## NaPrTe₂ (space group R-3m, No. 166)
r2SCAN+rVV10 results
volume of the unit cell (hexagonal axes): 399.8 Å³
number of formula units Z: 3
volume per atom: 33.32 Å³